r²SCAN gives MnRuF5 (C2/c, #15) a unit cell volume (28 atoms) of 380.2 Å³.
r2SCAN+rVV10 gives KCu4S3 (P4/mmm) a cell volume of 135.4 Å³ and a number of atoms in the cell of 8.
r²SCAN predicts that CuAu-ordered AgInSe2 has a conventional cell volume (4 atoms) of 112.0 Å³ and a volume per atom of 28.01 Å³.
GGA-PBEsol gives SnSiO4 (P4122) a cell volume V of 531.3 Å³, a number of formula units Z of 4 and a volume per atom of 22.14 Å³.
MACE-MPA-0 (machine-learned potential) gives Cs2AuAs (Cmcm, #63) (remark: doubtful: it relaxed to a cell whose proportions differ from the given one's by over 8%) a cell volume (16 atoms) of 628.8 Å³.
r²SCAN gives Sr2Pd3CuAl4 (P-4m2, #115) a volume of the unit cell of 198.9 Å³ and a number of formula units Z of 1.
AM05 predicts that HfNi4Cd (F-43m, #216) has a unit cell volume (24 atoms) of 310.5 Å³.
PET-OMAD-S (machine-learned potential) predicts that PbGe9 (Cm, #8) has a unit cell volume (20 atoms) of 487.6 Å³.
GGA-PBEsol predicts that BaPtIrGe2 (I-4m2) has a volume of the unit cell (Z = 2) of 211.3 Å³.
r²SCAN gives LaIr2Sn2 (P4/nmm, #129) a volume of the unit cell of 219.5 Å³ and a number of formula units Z of 2.
rVV10 predicts that 1T-HfS2 (P-3m1, #164) has a cell volume V (3 atoms) of 68.16 Å³ and a volume per atom of 22.72 Å³.
r²SCAN predicts that Sr3La2Pb3 (P63/mcm, #193) has a conventional cell volume of 609.8 Å³ and a number of formula units Z of 2.
r2SCAN+rVV10 gives AuSbF2 (I4/mcm, #140) a unit cell volume (Z = 4) of 353.1 Å³ and a volume per atom of 22.07 Å³.
PET-MAD-S 1.6+D3(BJ) (machine-learned potential) gives ZrSi3O8 (Fmm2, #42) a cell volume of 975.5 Å³, a number of formula units Z of 4 and a volume per atom of 20.32 Å³.
HSE predicts that Ba3Cu2Sc2O5Te2 (I4/mmm, #139) has a cell volume of 522.2 Å³, a number of atoms in the cell of 28 and a volume per atom of 18.65 Å³.
r²SCAN predicts that CaAl2HfO6 (P4/mmm) has a cell volume (10 atoms) of 120.6 Å³.